Computed values

Calculations on SrMg30CoO32 (strontium magnesium cobalt oxide) (P4/mmm, tetragonal) with r2SCAN+U yield a me* along c of 8.9 m_e.
With r2SCAN+U, we obtain for Bi2CuFeO6 (bismuth copper iron oxide) (R3, rhombohedral) an effective mass of electrons in the (001) plane of 0.81 m_e and a me* along c of 1.1 m_e.
With r2SCAN+rVV10, we obtain for K2BaSnTe4 (potassium barium tin telluride) (I-42m, tetragonal) an effective mass of electrons in the (001) plane of 0.44 m_e and a me* along c of 0.36 m_e.
With r2SCAN+rVV10, we obtain for Ca3PbBr6Cl2 (C2/m) a conduction-band effective mass along b of 0.44 m_e, an electron effective mass along a direction 7° from [100] of 1.4 m_e and a conduction-band effective mass at 7° from the normal to the (001) plane of 2.9 m_e.
Calculations on LiTl2Rh3F12 (lithium thallium rhodium fluoride) (R-3m, rhombohedral) with r2SCAN meta-GGA yield an effective mass of electrons in the (001) plane of 4.8 m_e.
Calculations on RbK3Mg2Sn2 (Pm) with r2SCAN meta-GGA yield a conduction-band effective mass along b of 0.23 m_e, a me* (3° from [10−1]) of 0.57 m_e and a me* (4° from [101]) of 1.1 m_e.
With r2SCAN meta-GGA, we obtain for Fr2ThF6 (francium thorium fluoride) (Immm, orthorhombic) an electron effective mass along a of 0.42 m_e, a me* along c of 0.45 m_e and a conduction-band effective mass along b of 0.53 m_e.
With r2SCAN+rVV10, we obtain for CaTmAgTe3 (calcium thulium silver telluride) (P2_1/m, monoclinic) an electron effective mass along a direction 5° from [100] of 0.22 m_e, a conduction-band effective mass along b of 0.30 m_e and a conduction-band effective mass at 5° from the normal to the (001) plane of 1.6 m_e.
Calculations on Cs2CuP (Cmcm) with r2SCAN+rVV10 yield a conduction-band effective mass along b of 0.29 m_e, an electron effective mass along a of 0.49 m_e and a me* along c of 0.51 m_e.
Calculations on La4Zr3O12 (lanthanum zirconium oxide) (P1, triclinic) with r2SCAN meta-GGA yield an electron m* at 23° relative to the c axis of 1.5 m_e, an electron effective mass along a direction 30° from [100] of 1.8 m_e and an electron effective mass at 27° from the normal to the ac plane of 4.4 m_e.
Calculations on skutterudite Sn3Ir2S3 (R-3) with r2SCAN meta-GGA yield an effective mass of electrons in the (001) plane of 1.7 m_e and a me* along c of 0.58 m_e.
With r2SCAN+rVV10, we obtain for Cs3RbNa2Bi2 intermetallic (P3m1, trigonal) an effective mass of electrons in the (001) plane of 0.13 m_e and a me* along c of 0.20 m_e.